KNaS (space group Pnma), holes; r2SCAN + spin-orbit coupling; maximum power factor divided by relaxation time at 300 K: 9.5 ×10¹⁰ W/(m K² s); maximum power factor divided by relaxation time at 600 K: 19 ×10¹⁰ W/(m K² s); maximum power factor divided by relaxation time at 900 K: 23 ×10¹⁰ W/(m K² s)
Re₄Si₇ (space group Cm), electrons; r2SCAN + spin-orbit coupling (remark: The undoped crystal's own electrons and holes change the coefficient by 10 μV/K or more up to 10²⁰ per cm³ at 300 K, up to 10²⁰ at 600 K and up to 10²⁰ at 900 K, and the second set's often at heavier doping and lower temperature too. Those values, of which some even have their sign reversed, hang on the overlap, and on giving electrons and holes the same relaxation time. HSE06 gives these bands a gap of 0.25 eV); maximum power factor divided by relaxation time at 300 K: 10 ×10¹⁰ W/(m K² s); maximum power factor divided by relaxation time at 600 K: 23 ×10¹⁰ W/(m K² s); maximum power factor divided by relaxation time at 900 K: 38 ×10¹⁰ W/(m K² s)
Rb3ScF6 (space group Fm-3m), holes; HSE06 + spin-orbit coupling (remark: The holes are so heavy that they may hop rather than move in bands, which the calculation assumes); maximum power factor divided by relaxation time at 300 K: 12 ×10¹⁰ W/(m K² s); maximum power factor divided by relaxation time at 600 K: 15 ×10¹⁰ W/(m K² s); maximum power factor divided by relaxation time at 900 K: 17 ×10¹⁰ W/(m K² s)
ScGe₂TaO₈ (space group I4̄m2), electrons; HSE06 + spin-orbit coupling; maximum power factor divided by relaxation time at 300 K: 12 ×10¹⁰ W/(m K² s); maximum power factor divided by relaxation time at 600 K: 26 ×10¹⁰ W/(m K² s); maximum power factor divided by relaxation time at 900 K: 33 ×10¹⁰ W/(m K² s)
Zn2P2Se6 (space group R-3), electrons; r2SCAN + spin-orbit coupling; peak τ-scaled power factor σS²/τ at 300 K under the constraint abs(S) ≥ 100 μV K⁻¹: 2.5 ×10¹⁰ W/(m K² s); peak τ-scaled power factor σS²/τ at 600 K under the constraint abs(S) ≥ 100 μV K⁻¹: 30 ×10¹⁰ W/(m K² s)
Y₂Si₂O₇ (space group P2₁/m), electrons; r2SCAN + spin-orbit coupling; maximum power factor divided by relaxation time at 300 K: 3.3 ×10¹⁰ W/(m K² s); maximum power factor divided by relaxation time at 600 K: 8.9 ×10¹⁰ W/(m K² s); maximum power factor divided by relaxation time at 900 K: 16 ×10¹⁰ W/(m K² s)
Ag₂PdSnF₈ (space group P1̄), electrons; r2SCAN + spin-orbit coupling (remark: The undoped crystal's own electrons and holes change the coefficient by 10 μV/K or more up to 10¹⁸ per cm³ at 900 K, and the second set's often at heavier doping and lower temperature too. Those values hang on the gap, and on giving electrons and holes the same relaxation time. r2SCAN usually makes a gap too narrow. HSE06 gives these bands a gap of 2.94 eV); maximum power factor divided by relaxation time at 300 K: 11 ×10¹⁰ W/(m K² s); maximum power factor divided by relaxation time at 600 K: 14 ×10¹⁰ W/(m K² s); maximum power factor divided by relaxation time at 900 K: 12 ×10¹⁰ W/(m K² s)
RbGaCl4 (space group Pnma), holes; HSE06 + spin-orbit coupling (remark: The holes are so heavy that they may hop rather than move in bands, which the calculation assumes); maximum power factor divided by relaxation time at 300 K: 9.4 ×10¹⁰ W/(m K² s); maximum power factor divided by relaxation time at 600 K: 11 ×10¹⁰ W/(m K² s); maximum power factor divided by relaxation time at 900 K: 11 ×10¹⁰ W/(m K² s)
Cu₃NbO₄ (space group I4̄2m), holes; HSE06 + spin-orbit coupling; maximum power factor divided by relaxation time at 300 K: 19 ×10¹⁰ W/(m K² s); maximum power factor divided by relaxation time at 600 K: 22 ×10¹⁰ W/(m K² s); maximum power factor divided by relaxation time at 900 K: 20 ×10¹⁰ W/(m K² s)
Na4BeAlSi4O12Cl (space group I-4), holes; HSE06 + spin-orbit coupling (remark: The holes are so heavy that they may hop rather than move in bands, which the calculation assumes); maximum power factor divided by relaxation time at 300 K: 3.8 ×10¹⁰ W/(m K² s); maximum power factor divided by relaxation time at 600 K: 2.7 ×10¹⁰ W/(m K² s); maximum power factor divided by relaxation time at 900 K: 2.4 ×10¹⁰ W/(m K² s)
half-Heusler ScPtSb (space group F4̄3m), electrons; r2SCAN + spin-orbit coupling (remark: The undoped crystal's own electrons and holes change the coefficient by 10 μV/K or more up to 10¹⁸ per cm³ at 600 K and up to 10¹⁹ at 900 K, and the second set's often at heavier doping and lower temperature too. Those values, of which some even have their sign reversed, hang on the gap, and on giving electrons and holes the same relaxation time. HSE06 gives these bands a gap of 0.79 eV); maximum power factor divided by relaxation time at 300 K: 19 ×10¹⁰ W/(m K² s); maximum power factor divided by relaxation time at 600 K: 53 ×10¹⁰ W/(m K² s); maximum power factor divided by relaxation time at 900 K: 88 ×10¹⁰ W/(m K² s)
monoclinic Li₂ZrO₃ (space group C2/c), electrons; HSE06 + spin-orbit coupling; peak τ-scaled power factor σS²/τ at 300 K under the constraint abs(S) ≥ 100 μV K⁻¹: 4.8 ×10¹⁰ W/(m K² s)
Sr2CrN3 (space group P-1), electrons; HSE06 + spin-orbit coupling; maximum power factor divided by relaxation time at 300 K: 9.9 ×10¹⁰ W/(m K² s); maximum power factor divided by relaxation time at 600 K: 23 ×10¹⁰ W/(m K² s); maximum power factor divided by relaxation time at 900 K: 32 ×10¹⁰ W/(m K² s)
ordered BaSe₀.₈S₀.₂ (space group Immm), electrons; r2SCAN + spin-orbit coupling; maximum power factor divided by relaxation time at 300 K: 9.7 ×10¹⁰ W/(m K² s); maximum power factor divided by relaxation time at 600 K: 28 ×10¹⁰ W/(m K² s); maximum power factor divided by relaxation time at 900 K: 51 ×10¹⁰ W/(m K² s)
YAl7N8 (space group Cm), holes; r2SCAN + spin-orbit coupling (remark: The holes are so heavy that they may hop rather than move in bands, which the calculation assumes); maximum power factor divided by relaxation time at 300 K: 9.6 ×10¹⁰ W/(m K² s); maximum power factor divided by relaxation time at 600 K: 11 ×10¹⁰ W/(m K² s); maximum power factor divided by relaxation time at 900 K: 12 ×10¹⁰ W/(m K² s)
Ag₂InBSe₄ (space group I4̄), electrons; HSE06 + spin-orbit coupling; maximum power factor divided by relaxation time at 300 K: 1.4 ×10¹⁰ W/(m K² s); maximum power factor divided by relaxation time at 600 K: 3.9 ×10¹⁰ W/(m K² s); maximum power factor divided by relaxation time at 900 K: 6.9 ×10¹⁰ W/(m K² s)
YMoB₄ (space group Pbam), electrons; HSE06 + spin-orbit coupling; maximum power factor divided by relaxation time at 300 K: 23 ×10¹⁰ W/(m K² s); maximum power factor divided by relaxation time at 600 K: 56 ×10¹⁰ W/(m K² s); maximum power factor divided by relaxation time at 900 K: 78 ×10¹⁰ W/(m K² s)
Ag₃SiP₇ (space group P2₁/m), electrons; r2SCAN + spin-orbit coupling (remark: The undoped crystal's own electrons and holes change the coefficient by 10 μV/K or more up to 10¹⁸ per cm³ at 600 K and up to 10¹⁹ at 900 K, and the second set's often at heavier doping and lower temperature too. Those values hang on the gap, and on giving electrons and holes the same relaxation time. r2SCAN usually makes a gap too narrow. HSE06 gives these bands a gap of 0.96 eV); maximum power factor divided by relaxation time at 300 K: 8.4 ×10¹⁰ W/(m K² s); maximum power factor divided by relaxation time at 600 K: 22 ×10¹⁰ W/(m K² s); maximum power factor divided by relaxation time at 900 K: 35 ×10¹⁰ W/(m K² s)
Cs₂Mg(H₂P₂O₇)₂·2H₂O (space group P1̄), holes; r2SCAN + spin-orbit coupling (remark: The holes are so heavy that they may hop rather than move in bands, which the calculation assumes); maximum power factor divided by relaxation time at 300 K: 1.7 ×10¹⁰ W/(m K² s); maximum power factor divided by relaxation time at 600 K: 1.5 ×10¹⁰ W/(m K² s); maximum power factor divided by relaxation time at 900 K: 1.6 ×10¹⁰ W/(m K² s)
BiGa₃(BO₃)₄ (space group R32), electrons; HSE06 + spin-orbit coupling; maximum power factor divided by relaxation time at 300 K: 13 ×10¹⁰ W/(m K² s); maximum power factor divided by relaxation time at 600 K: 17 ×10¹⁰ W/(m K² s); maximum power factor divided by relaxation time at 900 K: 19 ×10¹⁰ W/(m K² s)
Ba₄P₂O (space group Cmce), holes; HSE06 + spin-orbit coupling; maximum power factor divided by relaxation time at 300 K: 13 ×10¹⁰ W/(m K² s)
β-GeTe, holes; r2SCAN + spin-orbit coupling (remark: The undoped crystal's own electrons and holes change the coefficient by 10 μV/K or more up to 10¹⁸ per cm³ at 300 K, up to 10¹⁹ at 600 K and up to 10²⁰ at 900 K, and the second set's often at heavier doping and lower temperature too. Those values hang on the gap, and on giving electrons and holes the same relaxation time. r2SCAN can close a real gap. HSE06 gives these bands a gap of 0.29 eV); maximum power factor divided by relaxation time at 300 K: 58 ×10¹⁰ W/(m K² s); maximum power factor divided by relaxation time at 600 K: 160 ×10¹⁰ W/(m K² s); maximum power factor divided by relaxation time at 900 K: 260 ×10¹⁰ W/(m K² s)
RbErS2 (space group R-3m), electrons; r2SCAN + spin-orbit coupling; maximum power factor divided by relaxation time at 300 K: 12 ×10¹⁰ W/(m K² s); maximum power factor divided by relaxation time at 600 K: 33 ×10¹⁰ W/(m K² s); maximum power factor divided by relaxation time at 900 K: 60 ×10¹⁰ W/(m K² s)
antiperovskite Ba3SnO (space group Pm-3m), holes; r2SCAN + spin-orbit coupling (remark: The undoped crystal's own electrons and holes change the coefficient by 10 μV/K or more up to 10¹⁹ per cm³ at 300 K, up to 10²⁰ at 600 K and up to 10²⁰ at 900 K, and the second set's often at heavier doping and lower temperature too. Those values hang on the overlap, and on giving electrons and holes the same relaxation time. r2SCAN can close a real gap. HSE06 gives these bands a gap of 0.04 eV); peak τ-scaled power factor σS²/τ at 300 K under the constraint abs(S) ≥ 100 μV K⁻¹: 4.0 ×10¹⁰ W/(m K² s); peak τ-scaled power factor σS²/τ at 600 K under the constraint abs(S) ≥ 100 μV K⁻¹: 12 ×10¹⁰ W/(m K² s)
ZnGaON (space group Pca2₁), electrons; r2SCAN + spin-orbit coupling; maximum power factor divided by relaxation time at 300 K: 1.8 ×10¹⁰ W/(m K² s); maximum power factor divided by relaxation time at 600 K: 4.8 ×10¹⁰ W/(m K² s); maximum power factor divided by relaxation time at 900 K: 8.7 ×10¹⁰ W/(m K² s)
wurtz-kesterite Ag₂ZnSiS₄, electrons; r2SCAN + spin-orbit coupling; maximum power factor divided by relaxation time at 300 K: 1.9 ×10¹⁰ W/(m K² s); maximum power factor divided by relaxation time at 600 K: 5.3 ×10¹⁰ W/(m K² s); maximum power factor divided by relaxation time at 900 K: 9.4 ×10¹⁰ W/(m K² s)
MgAgSb (space group F4̄3m), holes; r2SCAN + spin-orbit coupling (remark: The undoped crystal's own electrons and holes change the coefficient by 10 μV/K or more up to 10²¹ per cm³ at 300 K, up to 10²¹ at 600 K and up to 10²¹ at 900 K, and the second set's often at heavier doping and lower temperature too. Those values hang on the overlap, and on giving electrons and holes the same relaxation time. r2SCAN can close a real gap. HSE06 gives these bands no gap); maximum power factor divided by relaxation time at 300 K: 0.70 ×10¹⁰ W/(m K² s); maximum power factor divided by relaxation time at 600 K: 3.0 ×10¹⁰ W/(m K² s); maximum power factor divided by relaxation time at 900 K: 6.9 ×10¹⁰ W/(m K² s)
PbFCl-type PbIF, holes; r2SCAN + spin-orbit coupling; peak τ-scaled power factor σS²/τ at 300 K under the constraint abs(S) ≥ 100 μV K⁻¹: 10 ×10¹⁰ W/(m K² s)
ZrSn₂O₆ (space group P3̄1m), electrons; HSE06 + spin-orbit coupling; peak τ-scaled power factor σS²/τ at 300 K under the constraint abs(S) ≥ 100 μV K⁻¹: 2.5 ×10¹⁰ W/(m K² s)
LiAlMo2O8 (space group P-1), electrons; r2SCAN + spin-orbit coupling (remark: The electrons are so heavy that they may hop rather than move in bands, which the calculation assumes); maximum power factor divided by relaxation time at 300 K: 5.3 ×10¹⁰ W/(m K² s); maximum power factor divided by relaxation time at 600 K: 6.3 ×10¹⁰ W/(m K² s); maximum power factor divided by relaxation time at 900 K: 7.0 ×10¹⁰ W/(m K² s)
Ba2Bi2O2S3 (space group C2/m), electrons; HSE06 + spin-orbit coupling; maximum power factor divided by relaxation time at 300 K: 18 ×10¹⁰ W/(m K² s); maximum power factor divided by relaxation time at 600 K: 30 ×10¹⁰ W/(m K² s); maximum power factor divided by relaxation time at 900 K: 37 ×10¹⁰ W/(m K² s)
Tl₂PbZrS₄ (space group C2/c), holes; r2SCAN + spin-orbit coupling (remark: The undoped crystal's own electrons and holes change the coefficient by 10 μV/K or more up to 10¹⁸ per cm³ at 900 K, and the second set's often at heavier doping and lower temperature too. Those values hang on the gap, and on giving electrons and holes the same relaxation time. r2SCAN usually makes a gap too narrow. HSE06 gives these bands a gap of 1.19 eV); maximum power factor divided by relaxation time at 300 K: 4.0 ×10¹⁰ W/(m K² s); maximum power factor divided by relaxation time at 600 K: 11 ×10¹⁰ W/(m K² s); maximum power factor divided by relaxation time at 900 K: 22 ×10¹⁰ W/(m K² s)